Calculated properties

InSb (Pbam)
functional: r²SCAN+rVV10
conventional cell volume (16 atoms): 564.2 Å³

SiSO4 (P1)
functional: r²SCAN+rVV10
unit cell volume (Z = 9): 676.1 Å³
volume per atom: 12.52 Å³

SnSb2O6 (C2/c)
functional: DFT (LDA)
unit-cell volume (Z = 4): 454.9 Å³

ordered LiCdP0.5Sb0.5 (R3m)
functional: TM
cell volume V (hexagonal axes): 381.7 Å³
number of atoms in the cell: 18

Sn3SiGe4 (P-43m)
functional: GFN1-xTB (tight binding)
cell volume: 213.4 Å³
number of formula units Z: 1

TaNb5N6 (P-62m)
functional: DFT (PBEsol)
unit cell volume: 125.2 Å³
number of atoms in the cell: 12

YAcS3 (Pnma)
functional: DFT (r2SCAN)
cell volume V: 491.6 Å³
number of formula units Z: 4
volume per atom: 24.58 Å³

Th2Pt2In (P4/mbm)
functional: DFT (PBE)
volume of the conventional unit cell: 243.5 Å³
number of atoms in the cell: 10

ZnAt2 (P-3m1)
functional: rev-vdW-DF2
unit-cell volume: 108.9 Å³
number of atoms in the cell: 3
volume per atom: 36.32 Å³

Lu2CrFeSi4 (Amm2)
functional: DFT (r2SCAN)
unit cell volume: 257.9 Å³
number of atoms in the cell: 16

AlAuF6 (R-3)
functional: SevenNet-l3i5 (machine-learned potential)
unit cell volume (hexagonal axes): 304.4 Å³
number of formula units Z: 3
volume per atom: 12.69 Å³

WRh2Cu (I4/mmm)
functional: DFT (PBEsol)
cell volume: 107.7 Å³
number of formula units Z: 2